Pt-Zn compound Pt3Zn5 (Cmmm, No. 65) by r2SCAN -> conventional cell volume (16 atoms) 226.2 Å³
tin hexaselenohypodiphosphate (P2_1/c, No. 14) by r2SCAN+rVV10 -> cell volume V 516.8 Å³, number of atoms in the cell 20
Ti-V-Ir-Zn compound TiVIr3Zn (P4/nmm, No. 129) by r2SCAN -> unit-cell volume (12 atoms) 168.4 Å³, volume per atom 14.03 Å³
zinc tungsten oxide (Zn3WO6) (C2/c, No. 15) by r2SCAN -> unit-cell volume 457.6 Å³, number of atoms in the cell 40
SrCa2Ge2O7 (I4/mmm, No. 139) by r2SCANh -> unit cell volume 271.2 Å³, number of atoms in the cell 24
zinc-blende beryllium monosulfide (F-43m, No. 216) by r2SCAN -> unit cell volume 115.4 Å³, number of atoms in the cell 8
double perovskite LiBa2ReO6 (Fm-3m, No. 225) by MACE-MPA-0+D3(BJ) (machine-learned potential) -> unit cell volume 542.7 Å³, number of formula units Z 4, volume per atom 13.57 Å³
ZrTiS4 (Imma) by r2SCAN -> conventional cell volume 523.6 Å³, number of formula units Z 4
Cu3Mo2O8(OH)2 (P-1, No. 2) by r2SCAN -> conventional cell volume 207.2 Å³, number of formula units Z 1, volume per atom 12.19 Å³
Ge2BiSbTe5 (Cm, No. 8) by r2SCAN -> cell volume (Z = 2) 588.6 Å³, volume per atom 32.70 Å³
hafnium manganese phosphide (Hf2Mn12P7) (P-6, No. 174) by r2SCAN -> volume of the unit cell 269.6 Å³, number of formula units Z 1, volume per atom 12.84 Å³
gallium aluminum arsenide (Ga4Al3As7) (P1, No. 1) by PBEsol -> unit cell volume 322.1 Å³, number of formula units Z 1, volume per atom 23.01 Å³
rutile-type tellurium(IV) oxide by r2SCAN -> conventional cell volume 86.49 Å³, number of formula units Z 2
tungsten(IV) oxide (Fm-3m, No. 225) by PBEsol -> unit-cell volume 117.3 Å³, number of atoms in the cell 12
yttrium scandium aluminum nitride (YSc2AlN4) (R3m, No. 160) by PET-MAD-S 1.6 (machine-learned potential) -> volume of the unit cell (hexagonal axes, Z = 3) 271.8 Å³
Pd-Zn compound PdZn5 (P-62m, No. 189) by r2SCAN+D3(BJ)-ATM -> unit cell volume 82.56 Å³, number of formula units Z 1
strontium copper antimonide (SrCu2Sb2) (P4/nmm, No. 129) by PET-OMAD-S (machine-learned potential) -> volume of the conventional unit cell 217.4 Å³, number of atoms in the cell 10
Ga4AsSb3 (Fmm2) by r2SCAN -> unit-cell volume (32 atoms) 871.1 Å³
rubidium neptunium plutonium selenide (Rb2NpPu2Se6) (C2/m, No. 12) by r2SCAN+rVV10 -> cell volume (22 atoms) 745.6 Å³, volume per atom 33.89 Å³
MgHg2ZnTe4 (I-4) by r2SCAN -> volume of the unit cell 530.0 Å³, number of formula units Z 2, volume per atom 33.12 Å³
TiNiCuIn (F-43m) by SCAN+rVV10 -> cell volume 224.9 Å³, number of atoms in the cell 16
Mg-Ni-Ru-Sn compound Mg2NiRu3Sn2 (R3m, No. 160) by r2SCAN -> cell volume (hexagonal axes, 24 atoms) 365.0 Å³
Nb (Im-3m) by SCAN -> unit-cell volume (2 atoms) 36.35 Å³, volume per atom 18.18 Å³
barium phosphide (Ba3P14) (C2, No. 5) by r2SCAN+rVV10 -> cell volume 880.3 Å³, number of formula units Z 2, volume per atom 25.89 Å³
SrCdSSe (R3m) by r2SCAN+D3(BJ)-ATM -> volume of the conventional unit cell (hexagonal axes) 297.6 Å³, number of atoms in the cell 12
rubidium sodium lithium sulfide (RbNaLi2S2) (P4mm, No. 99) by PBEsol -> cell volume 127.6 Å³, number of formula units Z 1, volume per atom 21.27 Å³
Sr2SiO4 (Pnma) by r2SCAN -> cell volume (28 atoms) 448.8 Å³
molybdenum(IV) telluride (R3m, No. 160) by HSE06+D3 -> cell volume V (hexagonal axes, 9 atoms) 207.5 Å³, volume per atom 23.05 Å³
bcc elemental potassium by vdW-DF -> unit cell volume 130.1 Å³, number of atoms in the cell 2
yttrium phosphide (Y5P) (R-3m, No. 166) by PBEsol -> cell volume V (hexagonal axes) 526.9 Å³, number of atoms in the cell 18
MgCd3S2Se2 (Amm2, No. 38) by PBEsol -> volume of the unit cell 412.0 Å³, number of formula units Z 2
calcium rhodium boride (Ca2Rh3B) (R-3m, No. 166) by r2SCAN -> cell volume (hexagonal axes) 280.8 Å³, number of formula units Z 3